crystal  symmetry  case  theory  result
Ti2Sn3O10  No. 35  temp. 600 K  DFT (r2SCAN)  cubic anharmonicity of the forces at classical thermal amplitudes as a percentage of the harmonic term 20; four-phonon scattering as a percentage of all scattering of heat-carrying phonons 23; 100 × κC/(κP + κC) 38
NiPtHfO6  No. 102  temp. 600 K  r2SCAN+U  cubic anharmonicity of the forces at classical thermal amplitudes as a percentage of the harmonic term 21; four-phonon scattering as a percentage of all scattering of heat-carrying phonons 11; 100 × κC/(κP + κC) 12
CaAs  No. 189  temp. 600 K  r2SCAN+rVV10  cubic anharmonicity of the forces at classical thermal amplitudes as a percentage of the harmonic term 30; four-phonon scattering as a percentage of all scattering of heat-carrying phonons 10; 100 × κC/(κP + κC) 11
double half-Heusler Ti2Ni2InSb  -  temp. 600 K  DFT (r2SCAN)  cubic anharmonicity of the forces at classical thermal amplitudes as a percentage of the harmonic term 20; four-phonon scattering as a percentage of all scattering of heat-carrying phonons 7; 100 × κC/(κP + κC) 5
Nb2Te3  No. 12  temp. 600 K  r2SCAN+rVV10  cubic anharmonicity of the forces at classical thermal amplitudes as a percentage of the harmonic term 23; four-phonon scattering as a percentage of all scattering of heat-carrying phonons 9; 100 × κC/(κP + κC) 13
CuCr3(PO4)4  No. 6  temp. 300 K  r2SCAN+U  cubic anharmonicity of the forces at classical thermal amplitudes as a percentage of the harmonic term 14; four-phonon scattering as a percentage of all scattering of heat-carrying phonons 5; 100 × κC/(κP + κC) 2
BeP2  No. 92  temp. 600 K  DFT (r2SCAN)  cubic anharmonicity of the forces at classical thermal amplitudes as a percentage of the harmonic term 21; four-phonon scattering as a percentage of all scattering of heat-carrying phonons 8; 100 × κC/(κP + κC) 1
sigma-phase Ta2Al  -  temp. 600 K  DFT (r2SCAN)  cubic anharmonicity of the forces at classical thermal amplitudes as a percentage of the harmonic term 15; four-phonon scattering as a percentage of all scattering of heat-carrying phonons 14; 100 × κC/(κP + κC) 2
AgIn2PSe2  I-4m2  at 300 K  r2SCAN+rVV10  cubic anharmonicity of the forces at classical thermal amplitudes as a percentage of the harmonic term 21; four-phonon scattering as a percentage of all scattering of heat-carrying phonons 39; 100 × κC/(κP + κC) 8
Sr3Mo2N6  No. 44  temp. 600 K  DFT (r2SCAN)  cubic anharmonicity of the forces at classical thermal amplitudes as a percentage of the harmonic term 20; four-phonon scattering as a percentage of all scattering of heat-carrying phonons 9; 100 × κC/(κP + κC) 11
Pt7Cu  No. 225  temp. 300 K  DFT (r2SCAN)  cubic anharmonicity of the forces at classical thermal amplitudes as a percentage of the harmonic term 15; four-phonon scattering as a percentage of all scattering of heat-carrying phonons 7
matlockite-type BaIF  No. 129  temp. 300 K  r2SCAN+rVV10  cubic anharmonicity of the forces at classical thermal amplitudes as a percentage of the harmonic term 20; four-phonon scattering as a percentage of all scattering of heat-carrying phonons 15; 100 × κC/(κP + κC) 5
EuI2  Pnma  at 300 K  r2SCAN+rVV10  cubic anharmonicity of the forces at classical thermal amplitudes as a percentage of the harmonic term 25; four-phonon scattering as a percentage of all scattering of heat-carrying phonons 8; 100 × κC/(κP + κC) 9
K2CdAu4S4  No. 72  temp. 300 K  DFT (r2SCAN)  cubic anharmonicity of the forces at classical thermal amplitudes as a percentage of the harmonic term 24; four-phonon scattering as a percentage of all scattering of heat-carrying phonons 28; 100 × κC/(κP + κC) 27
Ti(PO4)F  No. 15  temp. 300 K  DFT (r2SCAN)  cubic anharmonicity of the forces at classical thermal amplitudes as a percentage of the harmonic term 13; four-phonon scattering as a percentage of all scattering of heat-carrying phonons 11; 100 × κC/(κP + κC) 7
W5Ge3  I4/mcm  at 600 K  DFT (r2SCAN)  cubic anharmonicity of the forces at classical thermal amplitudes as a percentage of the harmonic term 19; four-phonon scattering as a percentage of all scattering of heat-carrying phonons 10; 100 × κC/(κP + κC) 14
Bi2TeO6  P21/c  at 300 K  DFT (r2SCAN)  cubic anharmonicity of the forces at classical thermal amplitudes as a percentage of the harmonic term 14; four-phonon scattering as a percentage of all scattering of heat-carrying phonons 10; 100 × κC/(κP + κC) 7
Ba2ZnSbN  P21/m  at 300 K  r2SCAN+rVV10  cubic anharmonicity of the forces at classical thermal amplitudes as a percentage of the harmonic term 21; four-phonon scattering as a percentage of all scattering of heat-carrying phonons 10; 100 × κC/(κP + κC) 5
BaSiS3  No. 15  temp. 300 K  r2SCAN+rVV10  cubic anharmonicity of the forces at classical thermal amplitudes as a percentage of the harmonic term 18; four-phonon scattering as a percentage of all scattering of heat-carrying phonons 8; 100 × κC/(κP + κC) 13
YWN3  No. 63  temp. 600 K  DFT (r2SCAN)  cubic anharmonicity of the forces at classical thermal amplitudes as a percentage of the harmonic term 18; four-phonon scattering as a percentage of all scattering of heat-carrying phonons 6; 100 × κC/(κP + κC) 4
RuO(PO4)  No. 15  temp. 300 K  DFT (r2SCAN)  cubic anharmonicity of the forces at classical thermal amplitudes as a percentage of the harmonic term 14; four-phonon scattering as a percentage of all scattering of heat-carrying phonons 16; 100 × κC/(κP + κC) 4
PtS2  No. 186  temp. 600 K  r2SCAN+rVV10  cubic anharmonicity of the forces at classical thermal amplitudes as a percentage of the harmonic term 17; four-phonon scattering as a percentage of all scattering of heat-carrying phonons 11; 100 × κC/(κP + κC) 0.00
SiTe2  No. 14  temp. 300 K  r2SCAN+rVV10  cubic anharmonicity of the forces at classical thermal amplitudes as a percentage of the harmonic term 18; four-phonon scattering as a percentage of all scattering of heat-carrying phonons 10; 100 × κC/(κP + κC) 4
CrSbSe3  No. 62  temp. 600 K  r2SCAN+rVV10  cubic anharmonicity of the forces at classical thermal amplitudes as a percentage of the harmonic term 25; four-phonon scattering as a percentage of all scattering of heat-carrying phonons 20; 100 × κC/(κP + κC) 12
Hg3OCl4  No. 198  temp. 300 K  DFT (r2SCAN)  cubic anharmonicity of the forces at classical thermal amplitudes as a percentage of the harmonic term 22; four-phonon scattering as a percentage of all scattering of heat-carrying phonons 20; 100 × κC/(κP + κC) 44
Sr3P6O6N8  No. 147  temp. 300 K  DFT (r2SCAN)  cubic anharmonicity of the forces at classical thermal amplitudes as a percentage of the harmonic term 12; four-phonon scattering as a percentage of all scattering of heat-carrying phonons 7; 100 × κC/(κP + κC) 10
RhGeTe3  No. 148  temp. 300 K  r2SCAN+rVV10  cubic anharmonicity of the forces at classical thermal amplitudes as a percentage of the harmonic term 16; four-phonon scattering as a percentage of all scattering of heat-carrying phonons 6; 100 × κC/(κP + κC) 1
Ga4SnSb2Se  No. 121  temp. 300 K  r2SCAN+rVV10  cubic anharmonicity of the forces at classical thermal amplitudes as a percentage of the harmonic term 18; four-phonon scattering as a percentage of all scattering of heat-carrying phonons 13; 100 × κC/(κP + κC) 1
Hf(AsO4)F  No. 12  temp. 600 K  DFT (r2SCAN)  cubic anharmonicity of the forces at classical thermal amplitudes as a percentage of the harmonic term 19; four-phonon scattering as a percentage of all scattering of heat-carrying phonons 18; 100 × κC/(κP + κC) 21
EuCrTeO6  No. 163  temp. 300 K  DFT (r2SCAN)  cubic anharmonicity of the forces at classical thermal amplitudes as a percentage of the harmonic term 14; four-phonon scattering as a percentage of all scattering of heat-carrying phonons 3; 100 × κC/(κP + κC) 3
TlDySe2  No. 166  temp. 600 K  r2SCAN+rVV10  cubic anharmonicity of the forces at classical thermal amplitudes as a percentage of the harmonic term 29; four-phonon scattering as a percentage of all scattering of heat-carrying phonons 30; 100 × κC/(κP + κC) 14
WC-type RuB  -  temp. 600 K  DFT (r2SCAN)  cubic anharmonicity of the forces at classical thermal amplitudes as a percentage of the harmonic term 17; four-phonon scattering as a percentage of all scattering of heat-carrying phonons 7; 100 × κC/(κP + κC) 0.00